Calculated properties

compound & symmetry & functional & remark & result \\
\hline
rhombohedral K2Mg(CO3)2 & R-3m, no. 166 & HSE & - & magnetic moment 0.00 μB/formula unit \\
cubic PtTlAs & P2_13, no. 198 & r²SCAN & - & magnetic moment 0.00 μB/formula unit \\
tetragonal KAg2As2 & I4/mmm, no. 139 & r²SCAN & - & total spin moment 0.00 μB/formula unit \\
B2 MnPt & - & WC & not the ground state & net moment 4.39 μB per formula unit \\
monoclinic LiSn4Se8 & C2/m, no. 12 & r²SCAN & - & total magnetic moment 0.00 μB/formula unit \\
tetragonal Fe3Co4Ge & P4/mmm, no. 123 & OFR2 & - & magnetic moment per formula unit 14.92 μB \\
rhombohedral Ti2AsTe2 & R-3m, no. 166 & r²SCAN & - & total spin moment 0.00 μB/formula unit \\
monoclinic UZr3N4 & P2/c, no. 13 & r²SCAN & - & total magnetic moment 0.00 μB/formula unit \\
monoclinic Hg2UO4 & C2/m, no. 12 & r2SCAN+rVV10 & - & net moment per formula unit 0.00 μB \\
tetragonal TaAu8 & I4/mmm, no. 139 & r²SCAN & - & magnetic moment per formula unit 0.00 μB \\
Ru63Cu & Fmm2 & GGA-PBEsol & - & total magnetic moment 0.00 μB/formula unit \\
trigonal SrMgIrO6 & P312, no. 149 & r²SCAN & - & total magnetic moment 1.0 μB/formula unit \\
tetragonal SrAuSn3 & I4mm, no. 107 & r²SCAN & - & magnetic moment 0.00 μB per formula unit \\
rhombohedral La3ScO6 & R-3, no. 148 & HSE & - & magnetic moment 0.00 μB/formula unit \\
tetragonal VO(PO4) & P4/nmm, no. 129 & r²SCAN & - & total spin moment per formula unit 0.00 μB \\
NaLaSnSe4 & P21 & r2SCAN+rVV10 & - & net magnetic moment 0.00 μB per formula unit \\
orthorhombic Ba3ZnO4 & Cmm2, no. 35 & r²SCAN & - & net magnetic moment 0.00 μB/formula unit \\
hexagonal Mg2CoNi3 & P6_3/mmc, no. 194 & GGA-PBE & - & total magnetic moment 1.96 μB per formula unit \\
tetragonal ZrTcSb & I4/mmm, no. 139 & r²SCAN & - & net moment per formula unit 0.00 μB \\
rhombohedral TiCoNi2Sb4 & R-3m, no. 166 & r2SCAN+rVV10 & - & total magnetic moment 0.00 μB per formula unit \\
monoclinic In2UCl6 & P2_1/c, no. 14 & r2SCAN+U & - & magnetic moment 2.00 μB per formula unit \\
monoclinic V3S4 & C2/m, no. 12 & LDA & other calculations of this phase find no net moment & net magnetic moment 1.48 μB per formula unit \\
orthorhombic Rb2CuI3 & Pnma, no. 62 & HSEsol & - & total spin moment 0.00 μB/formula unit \\
TiTaS & Pmmn & r²SCAN & - & net moment per formula unit 0.00 μB \\